Simulation summary

formula  space group  system  functional  remark  E_surf [J m-2]
CSi₆V₁₀  P3̄1m  (0001)-oriented surface, half a layer of V termination above V₃Si₃  r²SCAN  -  2.35
CaRhSn₂  Cmcm  (021)-oriented surface  r²SCAN  -  0.82
ordered Hf₀.₅Zr₁.₅N  P3̄m1  (0001)-oriented surface  r²SCAN  -  2.01
ordered Sr₀.₅Ca₀.₅O₂  C2  (111)-oriented surface  r²SCAN  -  0.68
BeSeO4  I-4  (112) surface  r²SCAN  -  0.57
Ga₄Sc₃  Immm  (105)-oriented surface  GGA-PBEsol  -  1.34
Pr₅Si₄  P6/mmm  (112̄0)-oriented surface  r²SCAN  -  1.17
Ba₂Ni₂Rh  R3̄m  (101̄0)-oriented surface, film 3.7 angstroms in thickness  GGA-PBEsol  doubtful: a label or description may not fit the structure that was computed  0.73
Fe₃Ga₄V₉  Pm  (010)-oriented surface  r²SCAN  -  2.20
CaIn₄N₄Na  P2/m  (203̄)-oriented surface  r2SCAN+rVV10  -  0.92
B₂HfTa  Amm2  (001)-oriented surface  r²SCAN  -  2.84
Co₂ErSi₂  I4/mmm  (103)-oriented surface, Co termination above Si  r²SCAN  -  2.00
N₁₂Si₈Ti  Pm  (001)-oriented surface  r²SCAN  may be polar  2.28
α-GaPO4  P3121  (01-12) surface, ending in O over O  r²SCAN  -  0.75
K2WSe4  Pnma  (001) surface  r2SCAN+rVV10  -  0.19
GdNaO₄Ti  P4̄2₁m  (001)-oriented surface  r²SCAN  -  0.46
Cu₃La₄O₄S₄  I4̄2m  (001)-oriented surface  r²SCAN  -  0.85
La₅Pb₃Ru  P6₃/mcm  (101̄0)-oriented surface, Pb termination above La  r²SCAN  -  0.86
PbFCl-type ClOPr  P4/nmm  (103)-oriented surface, Cl termination above PrO  r²SCAN  -  0.66
Bi₂O₃  P4̄2₁c  (110)-oriented surface  r2SCAN+rVV10  -  0.57
hydrophilite (CaCl₂)  -  (210)-oriented surface  r²SCAN  -  0.31
Ca2SnS4  Cmmm  (010) surface  r2SCAN+rVV10  -  0.53
AgSc₂Zr₂  I4/mmm  (110)-oriented surface, film 4.5 angstroms in thickness  SevenNet-l3i5 (machine-learned potential)  -  0.77
CaNiPd₂  P4/mmm  (212)-oriented surface  GGA-PBEsol  -  0.99
RhCu2Al7  P4/mnc  (113) surface  r²SCAN  -  1.38
Pt3Zn2  R-3m  (10-11) surface, 9.7 Å film  r²SCAN  -  1.75
BH₃Li  P2₁/c  (010)-oriented surface  r2SCAN+rVV10  -  0.34
B₂CoNiTa  I4̄m2  (114)-oriented surface, NM calculation  r²SCAN  -  3.21
N₄Sc₃Zr₂  R3̄m  (101̄4)-oriented surface  r²SCAN  -  1.88
In₅Pd₂Sc₄  P2/m  (203̄)-oriented surface  r²SCAN  -  1.18
CHf₃Sb  Cmcm  (100)-oriented surface, film 5.2 angstroms in thickness  rev-vdW-DF2  doubtful: it includes the strain energy of another functional's geometry  2.27
BiIn₂Sb  I4̄2d  (001)-oriented surface, half a layer of In termination above BiSb  r2SCAN+rVV10  -  0.57